Simulation summary

| Formula | Symmetry | Case | Method | Minimum eigenvalue of the electron effective mass tensor at the HSE06 level [mₑ] | HSE06 electron effective mass along the heaviest direction [mₑ] | Assured electron DOS mass mde calculated with the HSE06 hybrid functional [mₑ] | Electron Fermi-surface complexity factor calculated with the HSE06 hybrid functional | Assured electron Fermi-surface complexity factor Nv*K* at the HSE06 level | Minimum vertical separation between the two lowest conduction bands near the CBM (HSE06) [eV] |
|---|---|---|---|---|---|---|---|---|---|
| gamma-GeTe | Pnma | carriers: electrons | HSE06 hybrid DFT | 0.12 | 0.29 | 0.46 | 4.6 | 2.6 | 0.00 |